First-principles data

Calculations on CeLi2N2 (P-3m1, no. 164) with DFT-PBEsol yield a volume per atom of 11.8 A^3/atom.

With DFT-r2SCAN, we obtain for Cu2P2Zr (P-3m1, no. 164) a Zr RMS displacement per axis at 0 K of 0.037 Å, a Cu RMS displacement per axis at 0 K of 0.046 Å and a P RMS displacement per axis at 0 K of 0.045 Å.

With DFT-r2SCAN, we obtain for HMnTi (Pmma, no. 51) a maximum local magnetic moment of 2.89 μ_B, a μ0M of 0.00 T and an abs(P(EF)) of 0.00 %.

Calculations on ordered VPtSe2.5Te1.5 (P3m1, no. 156) with optB88-vdW yield a spin polarisation in the vicinity of the Fermi level of 64.14 % and a max. atomic spin moment ms of 1.593 μ_B.